First-principles data

According to r2SCAN+rVV10 with HSE06 band edges, the thallium self-interstitial (Tl_i) in rhombohedral BiTlTe2 (space group R-3m) has a transition level ε(0/+) measured from the VBM of 0.67 eV and a transition level ε(0/+) measured down from the CBM of 0.00 eV.

According to r2SCAN+rVV10 with HSE06 band edges, neodymium substituting for barium (Nd_Ba) in monoclinic BaB2Se4 (space group Cc) (remark: 4f levels left out) has a transition level ε(0/+) measured from the VBM of 2.08 eV, a transition level ε(0/+) measured down from the CBM of 0.84 eV, a transition level ε(-/0) measured from the VBM of 2.44 eV and a transition level ε(-/0) measured down from the CBM of 0.48 eV.

According to DFT-HSE06, the scandium-nitrogen pair (Sc_Al–N_i) in wurtzite AlN (space group P63mc) has a transition level ε(+/2+) measured from the VBM of 0.56 eV, a transition level ε(+/2+) measured down from the CBM of 5.04 eV, a transition level ε(0/+) measured from the VBM of 1.76 eV, a transition level ε(0/+) measured down from the CBM of 3.84 eV, a transition level ε(-/0) measured from the VBM of 2.60 eV and a transition level ε(-/0) measured down from the CBM of 3.00 eV.

At the DFT-HSE06 level, aluminum substituting for silicon (Al_Si) in triclinic Ag10Si3S11 (space group P-1) (atomic position 2i: 0.19, 0.18, 0.06) shows a transition level ε(-/0) measured from the VBM of 0.16 eV and a transition level ε(-/0) measured down from the CBM of 1.85 eV.